- monoclinic MgSnSb (Cm): r2SCAN+rVV10 avg. Bader vol. (Mg) 8.3 Å3, avg. Bader vol. (Sn) 34.3 Å3, avg. Bader vol. (Sb) 53.1 Å3
- tetragonal HgCdTe₂(100) [zincblende (110)] covered by hexagonal V₂GaC(0001): r2SCAN+rVV10 with HSE06 band edges (remark: this method failed a lab check: a barrier's change between two metals on one substrate) n-type SBH -0.543 eV, p-type SBH 0.975 eV